formula & symmetry & theory & result \\
\hline
W2Cu & Fmmm & r2SCAN & frequency of the lowest Γ-point optical mode (negative values denote imaginary frequencies) 80.40 cm-1; isotropically averaged linear thermal expansion coefficient (TEC) at room temperature 7.317 10⁻⁶/K; average Grüneisen parameter at room temperature 2.013; C$_{p}$ at room temperature 73.59 J/(mol K); entropy at 298.15 K 105.42 J/(mol K) \\
YCu$_{2}$GaSi & I4mm, tetragonal & r2SCAN & energy above the convex hull 0.0 meV/atom; cohesive energy 4.45 eV atom⁻¹; density of states at the Fermi level 0.30 per eV per atom; Sommerfeld parameter γ from the bare DOS at E$_{F}$ 3.50 mJ/(mol K²); theoretical density 6.43 g/cc \\
Ca$_{3}$Pt$_{8}$Cu & R3m, rhombohedral & r2SCAN & energy above the convex hull 48 meV/atom; cohesive energy 5.40 eV atom⁻¹; density of states at the Fermi level 0.61 per eV per atom; Sommerfeld parameter γ from the bare DOS at E$_{F}$ 17.2 mJ/(mol K²); theoretical density 13.32 g/cc; ΔH$_{f}$ (incl. SOC) -0.746 eV atom⁻¹ \\
Pd5Te7 & C2/m & r2SCAN & energy above the convex hull 103 meV/atom; cohesive energy 3.28 eV atom⁻¹; density of states at the Fermi level 0.51 per eV per atom; Sommerfeld parameter γ from the bare DOS at E$_{F}$ 14.4 mJ/(mol K²); theoretical density 8.09 g/cc; ΔH$_{f}$ (incl. SOC) -0.244 eV atom⁻¹ \\
Ca$_{3}$Ga$_{4}$Ge$_{4}$ & Immm, orthorhombic & r2SCAN & energy above the convex hull 134 meV/atom; cohesive energy 3.40 eV atom⁻¹; density of states at the Fermi level 0.29 per eV per atom; Sommerfeld parameter γ from the bare DOS at E$_{F}$ 7.5 mJ/(mol K²); theoretical density 4.87 g/cc \\
BaTi$_{8}$S$_{16}$ & P$\bar{3}$m1, trigonal & r²SCAN+rVV10 & energy above the convex hull 4 meV/atom; cohesive energy 5.27 eV atom⁻¹; density of states at the Fermi level 0.43 per eV per atom; Sommerfeld parameter γ from the bare DOS at E$_{F}$ 25.2 mJ/(mol K²); theoretical density 3.17 g/cc \\
Ba$_{5}$IrAu$_{2}$ & C2/c, monoclinic & r2SCAN & energy above the convex hull 34 meV/atom; cohesive energy 3.50 eV atom⁻¹; density of states at the Fermi level 0.54 per eV per atom; Sommerfeld parameter γ from the bare DOS at E$_{F}$ 10.16 mJ/(mol K²); theoretical density 6.69 g/cc; ΔH$_{f}$ (incl. SOC) -0.463 eV atom⁻¹ \\
TaPd$_{5}$Cu$_{2}$ & I4/mmm, tetragonal & r2SCAN & C$_{V}$,m at 50 K 62.4 J/(mol K); C$_{V}$,m at 100 K 137.6 J/(mol K); C$_{V}$,m at 200 K 180.8 J/(mol K); C$_{V}$,m at 298 K 190.4 J/(mol K); C$_{V}$,m at 600 K 197.6 J/(mol K); C$_{V}$,m at 1000 K 198.4 J/(mol K) \\